| formula | space group | functional | remark | result |
|---|---|---|---|---|
| MgZnO2 | P-6m2 | rigid-ion Morse (force field) | without LO-TO splitting | highest-frequency Γ mode without LO–TO splitting 632 1/cm |
| Au₄Ho | P2₁/m | PBE | - | bulk modulus B0 112 GPa |
| Be₄Ni₃ | R3̄ | r2SCAN | - | volumetric mass density 5.84 g/cc; formation energy ΔEcp relative to the most competing phases 24 meV per atom; cohesive energy 4.56 eV per atom; DOS at EF 0.38 per eV per atom |
| C₄N₄S₅Sc₂ | C2/m | LDA | - | static k value 10.0 |
| wurtzite CuH | - | Boltzmann transport at a constant relaxation time (r²SCAN's bands fitted to HSE06's, with spin-orbit coupling) | - | transport effective mass of holes for p = 10²⁰ cm⁻³ at 600 K 0.47 m₀; Seebeck coefficient at 600 K and a hole concentration of 10²⁰ cm⁻³ in the constant relaxation time approximation 253 μV K⁻¹; thermoelectric power factor (PF) anisotropy ratio, best/worst axis, with electron doping optimized for the best axis (T = 600 K) 9.6; ratio of the maximum p-type power factor along the best axis to the worst-axis power factor at the same carrier concentration and 600 K 1.7; Fermi surface complexity factor at 600 K for an electron concentration of 10²⁰ cm⁻³ 3.5; p-type Fermi surface complexity factor Nv*K* at 10²⁰ cm⁻³ and 600 K 6.3 |
| C₅Ge₂Si₅ | P3m1 | rev-vdW-DF2 | - | electronic density of states near the Fermi level (within about 0.4 eV) 0.213 states/eV per atom |
| LiO₆SiV₂ | C2 | r²SCAN+U | - | cell volume per atom 10.2 A^3/atom |
| GeHf₃O₇ | R3m | PBE | - | volumetric mass density 9.25 g/cc; formation energy ΔEcp relative to the most competing phases 140 meV per atom; cohesive energy 6.99 eV per atom |